With HSE12s+SOC, we obtain for ZrIrAuZn (I-4m2) a unit cell volume (8 atoms) of 130.5 Å³. With DFT (PBEsol), we obtain for AlScGaInO6 (R3, No. 146) a unit cell volume (hexagonal axes, Z = 3) of 318.4 Å³ and a volume per atom of 10.61 Å³. Calculations on Mn2HfB2 (I4/mmm, No. 139) with r2SCAN meta-GGA yield a unit cell volume (10 atoms) of 109.1 Å³. Calculations on WZr3 (Pm-3n, No. 223) with HSEsol+SOC yield a unit cell volume (8 atoms) of 160.3 Å³. Calculations on W2Zr3 (I4/mmm, No. 139) with rMS-RPBEl yield a unit cell volume (Z = 2) of 196.6 Å³. With r2SCAN+U, we obtain for Fe4Cu3YbO12 (Im-3, No. 204) a unit cell volume of 398.0 Å³ and a number of formula units Z of 2. Calculations on Ga6InSb7 (R3m, No. 160) with DFT (PBEsol) yield a unit cell volume (hexagonal axes) of 1236 Å³ and a number of atoms in the cell of 42. With PET-MAD-S 1.6 (machine-learned potential), we obtain for Hg3STe2 (Cc) a unit cell volume of 770.0 Å³ and a number of atoms in the cell of 24. With r2SCANh, we obtain for L12-ordered Pt3Cr a unit cell volume (4 atoms) of 59.12 Å³. Calculations on ZrSi4C5 (R3m, No. 160) with DFT (PBE) yield a unit cell volume (hexagonal axes) of 349.2 Å³, a number of formula units Z of 3 and a volume per atom of 11.64 Å³. Calculations on Zr2CO (P4/mmm, No. 123) with MACE-MPA-0 (machine-learned potential) yield a unit cell volume (4 atoms) of 50.29 Å³. With r2SCAN meta-GGA, we obtain for Ag4In2SnSb (Pm) a unit cell volume of 178.1 Å³ and a number of atoms in the cell of 8. With r2SCAN+rVV10, we obtain for LaOBr (P4/nmm) a unit cell volume (Z = 2) of 127.3 Å³. Calculations on CdBrCl2 (P-1, No. 2) with r2SCAN+rVV10 yield a unit cell volume of 232.1 Å³, a number of formula units Z of 2 and a volume per atom of 29.01 Å³. With r2SCAN meta-GGA, we obtain for SrPtGeO5 (C2/c) a unit cell volume (Z = 4) of 411.8 Å³. Calculations on IrF3 (R-3c, No. 167) with r2SCAN+rVV10 yield a unit cell volume (hexagonal axes, Z = 6) of 283.0 Å³ and a volume per atom of 11.79 Å³. With PBE+D3, we obtain for SnZnBr6 (R3, No. 146) a unit cell volume (hexagonal axes, 24 atoms) of 718.3 Å³. Calculations on AgCu3Cl4 (I-42m, No. 121) with GFN1-xTB (tight binding) yield a unit cell volume of 355.7 Å³ and a number of atoms in the cell of 16. With SevenNet-0 (machine-learned potential), we obtain for AlTaO4 (P2/c) a unit cell volume (12 atoms) of 123.8 Å³. Calculations on AgNb2 (C2/m, No. 12) with HSE06 hybrid DFT yield a unit cell volume of 105.6 Å³ and a number of formula units Z of 2. With BEEF-vdW, we obtain for Cd5PbS4Se2 (P3m1, No. 156) a unit cell volume (12 atoms) of 352.2 Å³. Calculations on GaIr2Zr (I4/mmm, No. 139) with r2SCAN+SOC yield a unit cell volume of 126.4 Å³ and a number of atoms in the cell of 8. With r2SCAN meta-GGA, we obtain for Pa3Ge (Pm-3m, No. 221) a unit cell volume of 89.64 Å³ and a number of atoms in the cell of 4. With r2SCAN meta-GGA, we obtain for MoHf2O5 (P-1, No. 2) a unit cell volume (16 atoms) of 197.0 Å³ and a volume per atom of 12.31 Å³.